Simulation summary

compound	system	functional	remark	transition level above valence band (+4/+2) [eV]	transition level below conduction band (+4/+2) [eV]	transition level above valence band (+2/0) [eV]	transition level below conduction band (+2/0) [eV]
ferroelectric LN	P dopant on a Nb site (P_Nb)	r2SCAN with HSE06 band edges	further charges may be stable	1.34	3.70	1.76	3.27